Computed values

At the GGA-PBEsol level, tantala (Ta2O5) [#65] shows a cell volume V (Z = 2) of 193.7 Å³.

According to PET-OMat-S (machine-learned potential), Cd3AlPd12 [#229] has a cell volume V of 512.0 Å³, a number of formula units Z of 2 and a volume per atom of 16.00 Å³.

According to HSE, Na2O [P63mc] has a cell volume V (Z = 2) of 85.56 Å³ and a volume per atom of 14.26 Å³.

At the r²SCAN level, Mn2Al2Ge [P-3m1] shows a cell volume V of 76.02 Å³ and a number of atoms in the cell of 5.

According to r2SCAN+rVV10, LaAuS [Pnma] has a cell volume V of 305.6 Å³ and a number of formula units Z of 4.

According to r2SCAN+rVV10, InRuAs2 [#164] has a cell volume V of 77.84 Å³, a number of formula units Z of 1 and a volume per atom of 19.46 Å³.

At the mBEEF level, CdRb2O2 [#139] shows a cell volume V (10 atoms) of 255.7 Å³.

At the TPSS level, TaNb2W3 [P4/mmm] shows a cell volume V (Z = 1) of 100.6 Å³.

According to MACE-MPA-0 (machine-learned potential), GaZnZr2 [#69] (remark: doubtful) has a cell volume V (16 atoms) of 298.5 Å³.

At the GGA-PBEsol level, Mg2CaBN3 [P63/mmc] shows a cell volume V (14 atoms) of 198.9 Å³.

According to r2SCANh, Al8Cd16Ag7LiS32 [#121] has a cell volume V (128 atoms) of 2961 Å³.

At the rev-vdW-DF2 level, Si2SeCTe5 [#156] shows a cell volume V of 221.0 Å³, a number of formula units Z of 1 and a volume per atom of 24.56 Å³.

At the GGA-PBEsol level, ZrHf3O8 [#47] shows a cell volume V of 127.4 Å³ and a number of formula units Z of 1.

At the PET-OMAD-S (machine-learned potential) level, AlBaBO3F2 [#190] shows a cell volume V of 191.6 Å³ and a number of formula units Z of 2.

At the r2SCAN+rVV10 level, Sb4Te2S [R-3m] shows a cell volume V (hexagonal axes) of 641.3 Å³, a number of atoms in the cell of 21 and a volume per atom of 30.54 Å³.

According to r²SCAN, LiOsO4H2 [#43] has a cell volume V of 524.8 Å³ and a number of atoms in the cell of 64.

According to EAM (force field), CoFe2 [#139] has a cell volume V of 68.83 Å³, a number of atoms in the cell of 6 and a volume per atom of 11.47 Å³.

At the r²SCAN level, ZnHf2 [#139] shows a cell volume V of 116.6 Å³ and a number of atoms in the cell of 6.

At the r2SCAN+D3(BJ) level, ZnBeSe2 [I-42d] shows a cell volume V (Z = 4) of 310.9 Å³ and a volume per atom of 19.43 Å³.

At the r²SCAN level, AlCoU [#189] shows a cell volume V (9 atoms) of 151.0 Å³ and a volume per atom of 16.78 Å³.

At the MACE-MPA-0+D3(BJ) (machine-learned potential) level, CClF3 [Cmc21] (remark: doubtful: it relaxed to a cell whose proportions differ from the given one's by over 8%) shows a cell volume V of 334.5 Å³ and a number of formula units Z of 4.

According to r²SCAN, Cs2NaCu5Se6 [P-4m2] has a cell volume V of 338.2 Å³ and a number of formula units Z of 1.

According to PET-OMAD-S (machine-learned potential), Al3Ru2Ca [#123] has a cell volume V of 96.61 Å³ and a number of atoms in the cell of 6.

At the r²SCAN level, Ga5Ti2Ge [#134] shows a cell volume V of 247.0 Å³, a number of atoms in the cell of 16 and a volume per atom of 15.44 Å³.